Calculated properties

formula, space group, case, theory, distance of the dopant's acceptor level from the nearer band edge [eV]
ilmenite-type MgSnO3, "R-3, No. 148", Li at the Mg position (Li_Mg), "derived from HSE06, and from the study of a defect (r2SCAN, against HSE06's band edges, with one trapped carrier's self-interaction removed)", 1.41